Computed values

Cu$_{2}$InSe$_{3}$ in Cc, #9 was studied in DFT-r2SCAN, where its band centre from the Fermi level (filled shells, Se 4p) equals -3.29 eV.
MnSbSe$_{4}$ in C2/m, #12 was studied in r2SCAN+rVV10, where its band centre from the Fermi level (filled shells, Se 4p) equals -3.15 eV.
La$_{2}$Ni$_{4}$GeP$_{3}$ in P4mm, #99 was studied in DFT-r2SCAN, where its band centre from the Fermi level (filled shells, Ge 4s) equals -9.13 eV, its electrons per atom (filled shells, Ge 4p) equals 2.9, its band centre from the Fermi level (filled shells, Ge 4p) equals -3.50 eV, its electrons per atom (filled shells, P 3p) equals 3.7 and its band centre from the Fermi level (filled shells, P 3p) equals -4.46 eV.
Within DFT-r2SCAN, YZrAs2 in P4/mmm is found to have a band centre from the Fermi level (filled shells, As 4p) of -3.48 eV.